Zr3AlB4 (Pmmm, #47) by r2SCAN → product of resistivity and electron mean free path along the least favourable axis 27.1 ×10⁻¹⁶ Ω m²
Y2Te3 (R-3m), F on Te's site, site 6c at 0 0 0.22 by r²SCAN+rVV10 with HSE06 band edges (remark: further charges may be stable) → E(+/0) - E_VBM 1.48 eV, E_CBM - E(+/0) 0.04 eV
VHfCN (P4/nmm, #129) by vdW-DF-C09 → theoretical energy band gap 0.00 eV
CaYNi (Cmcm, #63) by r2SCAN → modulus of rigidity 19 GPa, modulus of elasticity in tension 48 GPa
LiNbO3-type MgTiO3, Ta_{Ti}, sublattice concentration 1/8 by PET-OMat-S (machine-learned potential) → substitution energy E_sub 0.28 eV
Cs3H2Br (P-3m1, #164) by rSCAN → theoretical max. energy gap near EF 3.020 eV, theoretical highest occupied to lowest unoccupied eigenvalue gap 3.020 eV
Yb2Pt (Pnma, #62) by r2SCAN → average Bader volume of Yb 18.5 Å³, average Bader volume of Pt 36.1 Å³
Ba3Sr3Sb2N2 (P63/mmc), N vacancy by r²SCAN+rVV10 with HSE06 band edges (remark: further charges may be stable) → FWHM at 300 K of the luminescence from hole capture by a centre of charge +1 0.26 eV
silicon phosphorus oxide glass (P/(Si+P) = 0.19) by r²SCAN+rVV10 (remark: a learned potential made the glass) → material density 2.301 g cm⁻³, modulus of elasticity in tension 62.653 GPa, average number of nearest neighbors per cation 4.026, mean bond length 1.610 Å, E_form -2.814 eV atom⁻¹
sapphire (Al2O3), (Ca_{Al}–V_{Al}) defect complex by HSE06 (remark: Ca_Al–v_Al(-4) may not be converged; Ca_Al–v_Al can rearrange into a lower defect; v_Al can rearrange into a lower defect) → binding energy Eb (EF = Ev + Eg/2, positive if bound) -0.78 eV, binding energy Eb (n-type limit, EF = Ec, positive if bound) -0.78 eV
Mg13GeO12 (R-3m, #166) by r²SCAN, from the optical spectrum → plasma frequency of the conduction electrons 3.28 eV
RbK2PdF5 (P4/mbm, #127) by r2SCAN (remark: has imaginary modes; without LO-TO splitting) → maximum zone-center phonon frequency (no LO-TO splitting) 551 cm⁻¹